Computed values

DFT-r2SCAN gives WSb2O6 (space group No. 7) a heat of formation of -1.8 eV/atom.

DFT-r2SCAN gives the magnesium palladium arsenide MgPd3As2 (space group No. 12) a heat of formation of -0.5 eV/atom.

DFT-r2SCAN gives the yttrium nickel boride Y2Ni6B (space group No. 166) a heat of formation of -0.4 eV/atom.

DFT-r2SCAN gives La5Ru2Au2 intermetallic (space group No. 64) a heat of formation of -0.5 eV/atom.